Computed values

DFT (r2SCAN) gives Rb2ZrCl2I4 in C2/m, no. 12 (+1.5% biaxial strain in the (001) plane) a lowest optical phonon at the zone centre (negative if imaginary) of 10.40 cm⁻¹.
hybrid DFT (HSE06) gives CdLaYAl in F-43m, no. 216 a lowest optical phonon at the zone centre (negative if imaginary) of 103.4 cm⁻¹.
DFT (r2SCAN) predicts that SrAg2S2 in I41/amd, no. 141 (+2% uniaxial strain along [110]) has a lowest optical phonon at the zone centre (negative if imaginary) of 11.66 cm⁻¹.
DFT (PBEsol) predicts that PtCuAl6 in P4/mmm, no. 123 has a lowest optical phonon at the zone centre (negative if imaginary) of 65.67 cm⁻¹.
rVV10 gives C5H8F4N2O in C2/c (at 1.5 GPa) a lowest optical phonon at the zone centre (negative if imaginary) of 43.43 cm⁻¹.
PET-OMat-S (machine-learned potential) gives HfPtNiSi2 in I-4m2, no. 119 a lowest optical phonon at the zone centre (negative if imaginary) of 93.73 cm⁻¹.
PET-OMat-S (machine-learned potential) predicts that Li2Mg2SbBi in P4mm, no. 99 has a lowest optical phonon at the zone centre (negative if imaginary) of 42.12 cm⁻¹.
MACE-MPA-0 (machine-learned potential) gives SrMgZn2 in R-3m, no. 166 a lowest optical phonon at the zone centre (negative if imaginary) of 83.59 cm⁻¹.
PET-OMAD-S (machine-learned potential) predicts that CdGeBi2 in I-42d (on the lattice of CdPbBi2) has a lowest optical phonon at the zone centre (negative if imaginary) of 27.41 cm⁻¹.
hybrid DFT (HSE06) gives Ta2Ge in I4/mmm (on the lattice of Ta2Sn) a lowest optical phonon at the zone centre (negative if imaginary) of 131.5 cm⁻¹.
DFT (PBEsol) gives LaSeO in I4/mmm, no. 139 a lowest optical phonon at the zone centre (negative if imaginary) of 61.66 cm⁻¹.
rVV10 gives Hf3S4Te2 in P3m1, no. 156 a lowest optical phonon at the zone centre (negative if imaginary) of 17.28 cm⁻¹.